DFT results

PET-OMAD-S (machine-learned potential) gives tetragonal BaSrHf₂O₆ [#123] a conventional cell volume of 140.3 Å³, a number of atoms in the cell of 10 and a volume per atom of 14.03 Å³. r²SCAN gives monoclinic Sc₂Ti₂O₇ [#12] a conventional cell volume (Z = 2) of 287.8 Å³ and a volume per atom of 13.08 Å³. r2SCAN+U gives rhombohedral MgTi₃O₆ [#148] a conventional cell volume (hexagonal axes, 30 atoms) of 325.8 Å³ and a volume per atom of 10.86 Å³. SevenNet-l3i5 (machine-learned potential) gives cubic CsRbGeF₆ [#216] a conventional cell volume of 723.2 Å³, a number of formula units Z of 4 and a volume per atom of 20.09 Å³. TM predicts that hexagonal YZn₅ [#191] has a conventional cell volume of 97.62 Å³ and a number of formula units Z of 1. MACE-MPA-0 (machine-learned potential) gives ZnAl2SnO6 [R3] a conventional cell volume (hexagonal axes) of 303.8 Å³, a number of atoms in the cell of 30 and a volume per atom of 10.13 Å³. r2SCAN+rVV10 gives orthorhombic Mo₃WO₈F₈ [#44] a conventional cell volume of 497.9 Å³ and a number of formula units Z of 2. r2SCAN+rVV10 gives tetragonal Zr₂RhNiCu₂In₂ [#115] a conventional cell volume of 129.0 Å³, a number of formula units Z of 1 and a volume per atom of 16.12 Å³. rev-vdW-DF2 gives 1T-hafnium ditelluride [#164] a conventional cell volume of 89.55 Å³ and a number of atoms in the cell of 3. GGA-PBEsol predicts that orthorhombic Cd₂Sn₂As₃P [#42] has a conventional cell volume of 866.4 Å³ and a number of atoms in the cell of 32. GGA-PBE predicts that rhombohedral Al₄NP₂As [#160] has a conventional cell volume (hexagonal axes) of 457.1 Å³, a number of formula units Z of 3 and a volume per atom of 19.04 Å³. DFT-LDA gives InGaB2Sb4 [Amm2] a conventional cell volume of 378.3 Å³ and a number of atoms in the cell of 16.